Calculations on Sc₄In₂O₉ (#165) (T = 600 K) with DFT (r2SCAN) yield a cubic-to-harmonic force ratio in percent at classical thermal displacements of 22, a percentage contribution of four-phonon processes to the scattering of heat-carrying phonons of 7 and an off-diagonal contribution to lattice thermal conductivity in percent of 17.

Calculations on GeTe (#62) (T = 600 K) with r2SCAN+rVV10 yield a cubic-to-harmonic force ratio in percent at classical thermal displacements of 29, a percentage contribution of four-phonon processes to the scattering of heat-carrying phonons of 29 and an off-diagonal contribution to lattice thermal conductivity in percent of 6.

Calculations on BiMg₂O₂(PO₄) (#62) (T = 300 K) with DFT (r2SCAN) yield a cubic-to-harmonic force ratio in percent at classical thermal displacements of 14, a percentage contribution of four-phonon processes to the scattering of heat-carrying phonons of 18 and an off-diagonal contribution to lattice thermal conductivity in percent of 14.

Calculations on MgScInS₄ (#74) (T = 300 K) with DFT (r2SCAN) yield a cubic-to-harmonic force ratio in percent at classical thermal displacements of 21, a percentage contribution of four-phonon processes to the scattering of heat-carrying phonons of 7 and an off-diagonal contribution to lattice thermal conductivity in percent of 3.

With DFT (r2SCAN), we obtain for LiMoRuGa (#216) (T = 600 K) a cubic-to-harmonic force ratio in percent at classical thermal displacements of 17, a percentage contribution of four-phonon processes to the scattering of heat-carrying phonons of 16 and an off-diagonal contribution to lattice thermal conductivity in percent of 2.

With DFT (r2SCAN), we obtain for double perovskite NaLa₂RuO₆ (T = 600 K) a cubic-to-harmonic force ratio in percent at classical thermal displacements of 22, a percentage contribution of four-phonon processes to the scattering of heat-carrying phonons of 12 and an off-diagonal contribution to lattice thermal conductivity in percent of 28.

Calculations on Tm₂O₂S (#164) (T = 600 K) with DFT (r2SCAN) yield a cubic-to-harmonic force ratio in percent at classical thermal displacements of 20, a percentage contribution of four-phonon processes to the scattering of heat-carrying phonons of 9 and an off-diagonal contribution to lattice thermal conductivity in percent of 2.

With DFT (r2SCAN), we obtain for CuCo₄AlSe₈ (#216) (T = 600 K) a cubic-to-harmonic force ratio in percent at classical thermal displacements of 21, a percentage contribution of four-phonon processes to the scattering of heat-carrying phonons of 8 and an off-diagonal contribution to lattice thermal conductivity in percent of 4.

Calculations on CaRuO₄ (#60) (T = 600 K) with DFT (r2SCAN) yield a cubic-to-harmonic force ratio in percent at classical thermal displacements of 22, a percentage contribution of four-phonon processes to the scattering of heat-carrying phonons of 24 and an off-diagonal contribution to lattice thermal conductivity in percent of 41.

Calculations on orthorhombic BaSi₂ (T = 600 K) with DFT (r2SCAN) yield a cubic-to-harmonic force ratio in percent at classical thermal displacements of 28, a percentage contribution of four-phonon processes to the scattering of heat-carrying phonons of 9 and an off-diagonal contribution to lattice thermal conductivity in percent of 18.

Calculations on α-LaB₃O₆ (T = 600 K) with DFT (r2SCAN) yield a cubic-to-harmonic force ratio in percent at classical thermal displacements of 17, a percentage contribution of four-phonon processes to the scattering of heat-carrying phonons of 21 and an off-diagonal contribution to lattice thermal conductivity in percent of 21.

Calculations on Rb₂TlBi (#11) (T = 300 K) with r2SCAN+rVV10 yield a cubic-to-harmonic force ratio in percent at classical thermal displacements of 28, a percentage contribution of four-phonon processes to the scattering of heat-carrying phonons of 11 and an off-diagonal contribution to lattice thermal conductivity in percent of 12.

Calculations on MgGaON (#29) (T = 600 K) with DFT (r2SCAN) yield a cubic-to-harmonic force ratio in percent at classical thermal displacements of 23, a percentage contribution of four-phonon processes to the scattering of heat-carrying phonons of 7 and an off-diagonal contribution to lattice thermal conductivity in percent of 2.

With r2SCAN+rVV10, we obtain for cinnabar (HgS) (P3221) (at 300 K) a cubic-to-harmonic force ratio in percent at classical thermal displacements of 20, a percentage contribution of four-phonon processes to the scattering of heat-carrying phonons of 21 and an off-diagonal contribution to lattice thermal conductivity in percent of 7.

Calculations on AgMn₂InSe₄ (#121) (T = 300 K) with r2SCAN+rVV10 yield a cubic-to-harmonic force ratio in percent at classical thermal displacements of 24, a percentage contribution of four-phonon processes to the scattering of heat-carrying phonons of 30 and an off-diagonal contribution to lattice thermal conductivity in percent of 8.

With DFT (r2SCAN), we obtain for AgS2O7 (P-1) (at 300 K) a cubic-to-harmonic force ratio in percent at classical thermal displacements of 14.